First-principles data

| crystal | space group | functional | remark | result |
|---|---|---|---|---|
| VFeO$_{4}$-IV | - | HISS | not the ground state | magnetic moment per formula unit 5.00 μB |
| GaFeMn$_{2}$ | F$\bar{4}$3m | DFT-HSE06 | another spin order may be lower | net magnetic moment 11.47 μB/formula unit |
| KPF$_{6}$ | Fm$\bar{3}$m | DFT-r2SCAN | - | total spin moment per formula unit 0.00 μB |
| double perovskite TaLa$_{2}$LiO$_{6}$ | - | HSEsol | - | net magnetisation per formula unit 0.00 Bohr magnetons |